First-principles data

Task: estimate the DFT-r2SCAN result for HfPd2Zn (I4/mmm).
Answer: DOS at EF with SOC 0.29 per eV per atom

Q: What does DFT-r2SCAN give for SnPd8Mg2 (C2/m, monoclinic)?
A: The DOS at EF with SOC is 0.34 per eV per atom.

Q: What does r2SCAN+rVV10 give for CsCu2PtCl8 (R-3)?
A: The DOS at EF with SOC is 0.52 per eV per atom.

Task: estimate the DFT-r2SCAN result for cubic Laves phase Ir2Zr.
Answer: DOS at EF with SOC 0.92 per eV per atom and E_coh (SOC) 6.88 eV per atom

Task: estimate the DFT-r2SCAN result for Li5ThO5 (C2/m).
Answer: DOS at EF with SOC 0.28 per eV per atom

Task: estimate the r2SCAN+rVV10 result for La2Sb2TeS (P4mm, tetragonal).
Answer: DOS at EF with SOC 0.09 per eV per atom

Q: What does DFT-r2SCAN give for Sn2Ir2Ba (I4/mmm, tetragonal)?
A: The DOS at EF with SOC is 0.77 per eV per atom.

Q: What does DFT-r2SCAN give for RuMn2Ta3 (P4/mmm, tetragonal)?
A: The DOS at EF with SOC is 0.35 per eV per atom and the E_coh (SOC) is 6.09 eV per atom.

Q: What does DFT-r2SCAN give for AlZnAu2Y (I-4m2, tetragonal)?
A: The DOS at EF with SOC is 0.47 per eV per atom.

Task: estimate the DFT-r2SCAN result for Zn3W2Sc4C3 (C2/c, monoclinic).
Answer: DOS at EF with SOC 0.45 per eV per atom and E_coh (SOC) 5.32 eV per atom

Task: estimate the DFT-r2SCAN result for Tl-1201 (CuBa2TlO5).
Answer: DOS at EF with SOC 0.38 per eV per atom

Q: What does DFT-r2SCAN give for NpAg5O5 (C2/m, monoclinic)?
A: The DOS at EF with SOC is 0.015 per eV per atom.

Q: What does DFT-r2SCAN give for PtCaSi2 (Cmcm, orthorhombic)?
A: The DOS at EF with SOC is 0.37 per eV per atom and the E_coh (SOC) is 4.99 eV per atom.

Task: estimate the r2SCAN+rVV10 result for CaYBi (I4/mmm).
Answer: DOS at EF with SOC 0.42 per eV per atom

Task: estimate the DFT-r2SCAN result for GaCuPt (C2/m, monoclinic).
Answer: DOS at EF with SOC 0.28 per eV per atom

Task: estimate the DFT-r2SCAN result for Pt8PdB5 (C2/m, monoclinic).
Answer: DOS at EF with SOC 0.19 per eV per atom

Task: estimate the DFT-r2SCAN result for Zn2HgO3 (Fdd2, orthorhombic).
Answer: DOS at EF with SOC 0.00 per eV per atom

Task: estimate the DFT-r2SCAN result for Al2Zn2Au5 (C2/m, monoclinic).
Answer: DOS at EF with SOC 0.26 per eV per atom

Q: What does DFT-r2SCAN give for MoW6V3 (P-1, triclinic)?
A: The DOS at EF with SOC is 0.45 per eV per atom.

Q: What does DFT-r2SCAN give for SnAg4Sb (P4mm, tetragonal)?
A: The DOS at EF with SOC is 0.29 per eV per atom.

Task: estimate the DFT-r2SCAN result for WNiPt (Imm2).
Answer: DOS at EF with SOC 0.53 per eV per atom and E_coh (SOC) 5.97 eV per atom

Q: What does DFT-r2SCAN give for SnRh4Y (F-43m, cubic)?
A: The DOS at EF with SOC is 0.81 per eV per atom.

Task: estimate the DFT-r2SCAN result for SnAuPdSb (P3m1, trigonal).
Answer: DOS at EF with SOC 0.38 per eV per atom

Task: estimate the DFT-r2SCAN result for TaZrMg (Cmme, orthorhombic).
Answer: DOS at EF with SOC 0.94 per eV per atom and E_coh (SOC) 4.88 eV per atom